Calculated properties

AgFrAt2 in P4/nmm was studied in r²SCAN, where its unit cell volume equals 379.9 Å³, its number of atoms in the cell equals 8 and its volume per atom equals 47.49 Å³.

CdHgTe2 in P3m1 was studied in revPBE, where its cell volume equals 151.0 Å³ and its number of formula units Z equals 1.

Within optPBE-vdW, GaGeSb in R-3m is found to have a conventional cell volume (hexagonal axes) of 511.7 Å³ and a number of atoms in the cell of 18.

Ga4N3As in Pmm2 was studied in GFN1-xTB (tight binding), where its volume of the unit cell equals 121.7 Å³, its number of formula units Z equals 1 and its volume per atom equals 15.22 Å³.